BaMn2FeSi2O9 in C2 | r²SCAN+U | energy above hull 12 meV/atom | density 4.42 g/cm³